First-principles data

## La5Nb2O12 (C2/m)
DFT (r2SCAN) results
gap slope with pressure: -3.1 meV/GPa
theoretical gap slope with log volume: 0.44 eV
theoretical least direct gap slope with log volume: 0.70 eV
log moment slope with log volume: 0.49
hydrostatic bulk modulus: 141 GPa

## GeMoO4 (I41md)
r2SCAN+U results
gap slope with pressure: -2.3 meV/GPa
theoretical gap slope with log volume: 0.57 eV
theoretical least direct gap slope with log volume: -0.37 eV
log moment slope with log volume: 0.25
hydrostatic bulk modulus: 244 GPa